Calculated properties

AgZn3 (Cmcm) by r2SCAN meta-GGA => interband part of Im ε(ω) at a photon energy of 3 eV 13, interband part of Im ε(ω) at a photon energy of 5 eV 2.4
Ag7CoF12 (P-1) by r2SCAN+U => magnetic polarization J 0.084 T
Zr3Ti3N (Fd-3m) by r2SCAN meta-GGA => K0 125 GPa
MgCd3S4 (P-43m), -2.4% biaxial strain in the (001) plane, other dimensions held by PET-OMat-S (machine-learned potential) (remark: without LO-TO splitting) => highest-frequency Γ mode without LO–TO splitting 348 cm-1
YCr3(BO3)4 (R32) by r2SCAN+U => Curie temperature TC 21 K, T_ord (mean field) 25 K, Weiss temperature 25 K, magnon band width 7.5 meV, magnon stiffness 18 meV Å², micromagnetic exchange stiffness 0.34 pJ/m
Mg3Mn2Si4O14 (C2/c) by HSE06 hybrid DFT => largest unsigned sphere-projected magnetic moment among manganese sites 3.31 Bohr magnetons
USi2 (I41/amd) by vdW-DF3-opt2 => local spin moment on U 1.65 Bohr magnetons
Au2K2PaTe4 (C2/m) by r2SCAN+rVV10 => electron density-of-states effective mass 9.9 m₀, conduction-band effective DOS at 300 K 7.8e+20 cm⁻³, energy separation to the next conduction band of the same spin 0.07 eV, density-of-states mass md* for holes 16 m₀, valence-band effective DOS at 300 K 1.5e+21 cm⁻³, spacing between the uppermost valence band and the next one of like spin 0.37 eV
CuMgPu2O8 (Cmmm) by r2SCAN+U => theoretical Eg^dir 1.14 eV, theoretical band gap including spin-orbit coupling 1.01 eV
MnNi7 (Fm-3m) by r2SCAN meta-GGA => modulus of rigidity 104 GPa, modulus of elasticity 266 GPa
Br8H2TlU (P-1) by r2SCAN+rVV10 => total magnetic moment per atom 0.08 μB per atom
C7H13CoN6 (P21/m) by r2SCAN+rVV10 => energy above hull (E_hull) 139 meV per atom, cohesive energy per atom 4.48 eV/atom, mass density 1.55 g/cm³
SrCu2S2 (Pnma) by r2SCAN meta-GGA => 3d orbital population per Cu atom (occupied states) 9.8, normalized first moment of the occupied Cu 3d projected density of states about the VBM -2.44 eV, 3p orbital population per S atom (occupied states) 5.2, normalized first moment of the occupied S 3p projected density of states about the VBM -4.17 eV
CoFeScSi2 (I-4m2) by r2SCAN meta-GGA => CIELAB lightness L* 70, CIELAB red-green coordinate a* 5, color parameter b* 1, chroma C* 5
AsCdI (P21/m) by rMGGAC => electronic DOS in a window of about ±0.2 eV centered on the Fermi energy 0.177 states/eV per atom
Ag5S6Sr2Y (C2/m) by r2SCAN meta-GGA => modulus of rigidity 20.9 GPa, modulus of elasticity 56.3 GPa, Poisson ratio 0.35, mass density 5.34 g/cm³, bulk modulus (K) 61.5 GPa, universal elastic anisotropy index 1.7